Computed values

Within r²SCAN+rVV10, Cu2LiCsI4 (space group I222) is found to have an electron effective mass along a of 0.51 m0, an electron mass parallel to the b-axis of 0.65 m0 and an electron mass parallel to the c-axis of 0.80 m0.
Within r²SCAN+rVV10, C12H12BrPS (space group P-1) is found to have an effective electron mass at 11° to the a* axis of 3.2 m0 and a conduction-band effective mass at 2° to the b direction of 9.6 m0.
C24H20Br2O6 (space group P-1) was studied in r²SCAN+rVV10, where its conduction-band effective mass at 3° to the b direction equals 2.0 m0, its effective electron mass at 3° to the a* axis equals 8.1 m0 and its effective mass of electrons at an angle of 5° to the normal of the ab plane equals 23 m0.
Within r2SCAN, PuYbO4 (space group R-3m) is found to have an effective mass of conduction electrons within the a–b plane of 11 m0.
MnCrGeF6 (space group Cc) was studied in r²SCAN+U, where its electron effective mass along a direction 7° from [101] equals 2.8 m0, its electron mass parallel to the b-axis equals 3.9 m0 and its electron effective mass along a direction 24° from [10−1] equals 7.6 m0.
Within r2SCAN, Lu6Ba4O13 (space group Iba2) is found to have an electron mass parallel to the c-axis of 0.45 m0, an electron effective mass along a of 0.50 m0 and an electron mass parallel to the b-axis of 0.64 m0.
Within r²SCAN+U+rVV10, CrFe2Cl8 (space group Cm) is found to have an electron mass parallel to the c-axis of 17 m0 and an electron mass parallel to the b-axis of 24 m0.
Within r2SCAN, MoDyO4Cl (space group C2/m) is found to have an effective electron mass at 26° to the a direction of 1.2 m0, an electron mass parallel to the b-axis of 1.4 m0 and an effective mass of electrons at an angle of 26° to the normal of the ab plane of 2.1 m0.
Within r2SCAN, Y3O2F5 (space group Pnma) is found to have an electron mass parallel to the b-axis of 0.83 m0, an electron mass parallel to the c-axis of 0.85 m0 and an electron effective mass along a of 0.86 m0.
Within r²SCAN+rVV10, Mg2RbCs2Br7 (space group I4/mmm) is found to have an effective mass of conduction electrons within the a–b plane of 0.34 m0 and an electron mass parallel to the c-axis of 0.99 m0.
TlCeC2O6 (space group C2/c) was studied in r²SCAN+U, where its effective electron mass at 11° to the a* axis equals 26 m0 and its electron mass parallel to the b-axis equals 34 m0.
CuVO3 (space group Cm) was studied in r2SCAN, where its electron mass parallel to the b-axis equals 1.0 m0, its effective electron mass at 3° to the a* axis equals 3.0 m0 and its electron m* at 3° relative to the c axis equals 9.5 m0.
Within r²SCAN+U, VSn3Sr4O12 (space group Fmmm) is found to have an electron mass parallel to the c-axis of 3.2 m0, an electron mass parallel to the b-axis of 3.4 m0 and an electron effective mass along a of 7.9 m0.
Mg2BN2Cl (space group Pbca) was studied in r2SCAN, where its electron mass parallel to the c-axis equals 0.39 m0, its electron effective mass along a equals 0.40 m0 and its electron mass parallel to the b-axis equals 0.46 m0.
C13H9AgN4O3 (space group Cc) was studied in r²SCAN+rVV10, where its electron mass parallel to the b-axis equals 0.64 m0, its electron mass parallel to the c-axis equals 2.0 m0 and its conduction-band effective mass along the bc-plane normal equals 17 m0.
Within r²SCAN+rVV10, AcTlSe2 (space group R-3m) is found to have an effective mass of conduction electrons within the a–b plane of 0.68 m0 and an electron mass parallel to the c-axis of 1.5 m0.